{"formula": "CaScCu4", "sg": "F-43m", "xc": "r²SCAN", "electrons per atom (filled shells, Sc 3d)": 1.9, "band centre from the Fermi level (filled shells, Sc 3d) [eV]": -1.80, "electrons per atom (filled shells, Cu 3d)": 9.8, "band centre from the Fermi level (filled shells, Cu 3d) [eV]": -3.17}
{"formula": "Ti2S", "sg": "P6_3/mmc", "case": "in the Zr2S lattice", "xc": "PBEsol", "phonon-limited resistivity at 300 K [μΩ cm]": 97.2, "experiment": "unstrained Ti2S (Pnnm): resistivity 300 μΩ cm (293 K)"}
{"formula": "PuAlSiH", "sg": "P-6m2", "xc": "r²SCAN", "wavelength (dip in reflectance) [nm]": 630, "reflectance (dip in reflectance) [%]": 43}
{"formula": "Mg2TeS", "sg": "I-42d", "xc": "HSEsol", "energy of formation [eV/atom]": -1.27}